{"compound": "titanium tantalum nitride (Ti4TaN4)", "space_group": "I4/m", "system": "(100) surface, 6.6 Å thick film", "method": "GAM", "remark": "doubtful: it includes the strain energy of another functional's geometry", "specific surface energy [J m⁻²]": 2.09}
{"compound": "Zn5Se4Te", "space_group": "R3m", "method": "GGA-PBEsol", "lowest optical phonon frequency at Γ (imaginary shown as negative) [cm-1]": 33.26}
{"compound": "Ti2Cd2N", "space_group": "P-3m1", "method": "r²SCAN", "Wulff-averaged surface energy [J m⁻²]": 1.20, "area fraction of the dominant facet family in the Wulff shape [%]": 41, "ECS flatness": 1.46, "elongation ratio of the Wulff shape": 1, "nanoparticle formation energy (size 5 nm) [eV atom⁻¹]": -0.747}
{"compound": "nickel ruthenium zinc germanide (NiRuZnGe)", "space_group": "F-43m", "method": "r²SCAN", "interband part of Im ε(ω) at a photon energy of 0.5 eV": 48, "interband part of Im ε(ω) at a photon energy of 0.75 eV": 29, "interband part of Im ε(ω) at a photon energy of 1 eV": 22, "interband part of Im ε(ω) at a photon energy of 1.25 eV": 20, "interband part of Im ε(ω) at a photon energy of 1.5 eV": 17, "interband part of Im ε(ω) at a photon energy of 2 eV": 18}